Calculated properties

[r2SCAN meta-GGA] BiScO₃ (#148): calculated min. direct gap (incl. SOC) = 2.48 eV
[PBEsol+DMFT at 600 K with U = 4 eV and a fixed double counting, paramagnetic] NiPd₆B (#148), u: 4.0, double counting: fixed, bands: pbesol, kelvin: 600: paramagnetic DMFT band gap = 0.0 eV, DMFT mass enhancement = 1.70, Sommerfeld constant per formula unit calculated within DMFT = 30.7 mJ/(mol K²), maximum single-axis long-lived local moment of the paramagnetic phase from DMFT = 0.70 Bohr magnetons, max. local √⟨m_z²⟩ (DMFT) = 1.11 Bohr magnetons
[r2SCAN meta-GGA] Ba8Pt3Au2 (C2/m): 44 component of the elastic stiffness tensor in Voigt notation = 8.4 GPa, 55 component of the elastic stiffness tensor in Voigt notation = 8.6 GPa, 66 component of the elastic stiffness tensor in Voigt notation = 4.2 GPa, 15 component of the elastic stiffness tensor in Voigt notation = 3.7 GPa, 25 component of the elastic stiffness tensor in Voigt notation = -0.9 GPa, 35 component of the elastic stiffness tensor in Voigt notation = -1.5 GPa
[r²SCAN+rVV10 shifted to the HSE06 gap] RbCeTeCl₂ (#63): calculated absorption onset relative to the band gap = 1.15 eV, photon energy at which the direct absorption coefficient reaches 10 μm⁻¹ = 3.78 eV, direct optical absorption coefficient α at λ = 589 nm = 0.056 per μm, ideal solar conversion efficiency of a 0.5 micron thick PV cell without phonon-assisted absorption = 3.7 %
[r²SCAN with spin–orbit coupling] BaBi2Nb2O9 (I4/mmm): Seebeck coefficient along a at zero doping and T = 900 K = -816 μV K⁻¹
[r2SCAN meta-GGA] Rh₂AgZn₃ (#123): real part ε_1 of the complex permittivity for 633 nm light = -4.3, imaginary part of the dielectric function at 633 nm = 20
[r²SCAN with spin–orbit coupling] Cs₂PbO₃ (#63), free holes (remark: The holes are so heavy that they may hop rather than move in bands, which the calculation assumes): highest power factor normalised by the relaxation time at 300 K = 7.5 ×10¹⁰ W/(m K² s), highest power factor normalised by the relaxation time at 600 K = 9.6 ×10¹⁰ W/(m K² s), highest power factor normalised by the relaxation time at 900 K = 10 ×10¹⁰ W/(m K² s)
[r2SCAN meta-GGA] Sr2Pt6BSb (R-3m): Sr-4d N(E_F) per eV per Sr atom = 0.16, Pt-5d N(E_F) per eV per Pt atom = 0.22, B-2p N(E_F) per eV per B atom = 0.087, Sb-5s N(E_F) per eV per Sb atom = 0.020, Sb-5p N(E_F) per eV per Sb atom = 0.38
[r²SCAN with spin–orbit coupling] Fe₆Ni₅Pt (#65): spin magnetization μ₀M = 1.75 T
[r²SCAN+rVV10 with HSE06 band edges] Cd₄SeS₃ (#160), Sᵢ defect, Δμ at the growth limit of lowest defect ΔH_f: formation energy in the +2 charge state with the Fermi level at the valence band maximum = 1.36 eV, formation energy in the +1 charge state with the Fermi level at the valence band maximum = 1.31 eV, formation energy in the 0 charge state with the Fermi level at the valence band maximum = 1.56 eV
[r²SCAN shifted to the HSE06 gap] Mg₅I₂O₁₂ (#1): principal refractive index at 589 nm (25° from b) = 1.81, index of refraction at 589 nm along a principal axis tilted 25° from a = 1.83, n(589 nm) at 34° from c = 1.85
[r²SCAN+rVV10] GeSe2 (Fdd2): average linear thermal expansion coefficient at 300 K = 11.7 ppm/°C, average linear CTE (300–1000 K) = 12.0 ppm/°C, coefficient of thermal expansion at 300 K in the full quasiharmonic approximation = 12.6 ppm/°C, Gruneisen constant at 300 K = 0.52, thermal pressure coefficient γ_V at 300 K = 0.69 MPa/K, relative volume increase due to zero-point motion = 0.30 % of volume [expt.: GeSe2 (amorphous): linear thermal expansion coefficient 15.7 10⁻⁶/K]